formula & space group & system & functional & remark & phonon thermal conductivity in the a direction inside one 100 nm grain [W m⁻¹ K⁻¹] & phonon thermal conductivity in the b direction inside one 100 nm grain [W m⁻¹ K⁻¹] & lattice thermal conductivity κ$_L$ of an individual 100 nm crystallite along the c axis [W m⁻¹ K⁻¹] \\
\hline
Sc$_2$SiS & R$\bar{3}$m & at 600 K & r²SCAN & metallic, and in good metals electrons carry most of the heat; the lattice part leaves out scattering by electrons, so may be too high & 6.2 & 6.2 & 5.9 \\
ErMn$_2$O$_5$ & Pbam & at 300 K & r2SCAN+U & - & 3.6 & 5.3 & 6.1 \\